AgCuIn4 in I422, #97 by SevenNet-l3i5 (machine-learned potential) => unit cell volume (Z = 2) 262.8 Å³
Mg2SnGeP4 in I-4 by PBEsol => unit cell volume 373.6 Å³, number of formula units Z 2